Simulation summary

Compound	Symmetry	Case	Functional	Result
MnInSn	I4mm	-	r2SCAN meta-GGA	density of states N(E) averaged over approximately E_F ± 0.2 eV 0.499 states/eV per atom; average Fermi velocity 7.048 10⁵ m/s; spin polarization P close to the Fermi level -3.89 %; highest spin moment of any atom 4.022 μB
LaSn2Y	P4/mmm, #123	fixed LaYAl2 cell	DFT (PBEsol)	density of states N(E) averaged over approximately E_F ± 0.2 eV 1.309 states/eV per atom; average Fermi velocity 3.148 10⁵ m/s; direction-averaged Drude plasma frequency 4.559 eV; unscreened plasma energy in the basal plane 4.575 eV; intraband plasma energy for polarisation parallel to the c axis 4.526 eV; ρ × λ (directional average) 9.246 10⁻¹⁶ Ω m²
Pb2SiGe3	Imm2	-	DFT (PBEsol)	density of states N(E) averaged over approximately E_F ± 0.2 eV 0.318 states/eV per atom
NbSbTi2	P4/mmm, #123	-	DFT-LDA	density of states N(E) averaged over approximately E_F ± 0.2 eV 0.821 states/eV per atom; average Fermi velocity 3.034 10⁵ m/s